Calculated properties

crystal; space group; method; D(E_F) [per eV per atom]
SrZnIn; #194; r2SCAN meta-GGA; 0.51
ZrNi4Au; #216; r2SCAN meta-GGA; 0.46
ScAgAuIn; F-43m; r2SCAN meta-GGA; 0.37
LaAg6Al2; #123; r2SCAN meta-GGA; 0.39
Pd6Cu5Ga; #65; r2SCAN meta-GGA; 0.23
BaLaNi2; #38; r2SCAN meta-GGA; 1.01
Y8AgIn3; P63mc; r2SCAN meta-GGA; 0.76
Ho8CoGa3; #186; r2SCAN meta-GGA; 0.050
Cr3S4; #176; r2SCAN meta-GGA; 0.45
La5Zn2Sn; #140; r2SCAN meta-GGA; 0.73
Pd2PtTe4; C2/m; r2SCAN meta-GGA; 0.47
BaPd2Au; #166; r2SCAN meta-GGA; 0.28
Cu2MnGaTe4; #121; r2SCAN+rVV10; 0.35
Y6Ni2In; #71; r2SCAN meta-GGA; 0.83
Ni4B3; Pnma; r2SCAN meta-GGA; 0.39
AgSn3Se6; #146; r2SCAN+rVV10; 0.56